Formula; Symmetry; Method; Result
Zn2SCl2; P-3m1; DFT-LDA; conventional cell volume (Z = 1) 90.56 Å³
Cu3TaSe2S2; Cmm2; DFT (r2SCAN); "volume of the conventional unit cell 347.2 Å³; number of formula units Z 2"
C-type Lu2Si2O7; -; DFT (PBE); "conventional cell volume 279.0 Å³; number of atoms in the cell 22"
K3Sm3ThSe8; R-3m; r2SCAN+rVV10; volume of the conventional unit cell (hexagonal axes, Z = 3) 1430 Å³
PbSrZrSnO6; P4/mmm; DFT (PBE); "volume of the unit cell 288.4 Å³; number of atoms in the cell 20"
LiAlO2; Cm; hybrid DFT (HSE06); "cell volume 367.2 Å³; number of atoms in the cell 32"
AlN; R3m; DFT (PBEsol); "conventional cell volume (hexagonal axes) 314.3 Å³; number of atoms in the cell 30; volume per atom 10.48 Å³"
Na4Ba3As4; Immm; r2SCAN+rVV10; unit cell volume (22 atoms) 605.7 Å³